compound; symmetry; system; theory; remark; mh* (harmonic average over directions) [m_e]; E(ε) − E(0) [meV atom⁻¹]; mean in-plane stress σ∥ (positive = tensile) [GPa]
NaClF; No. 139; +1.6% biaxial strain in the (110) plane; r2SCAN; -; 1.706; 1.174; 0.863
C₇H₈N₄Te; No. 4; -3% biaxial strain in the (010) plane, other dimensions held; rVV10; doubtful: the cell isn't fully relaxed; 3.471; 2.231; -1.333